DFT results

Within r2SCAN+rVV10, Mn9C2N4 (space group P4_2/mnm, tetragonal) is found to have a volume of the unit cell (Z = 2) of 304.8 Å³ and a volume per atom of 10.16 Å³. KCeGeS4 (space group P21) was studied in r2SCAN+rVV10, where its cell volume equals 362.7 Å³ and its number of atoms in the cell equals 14.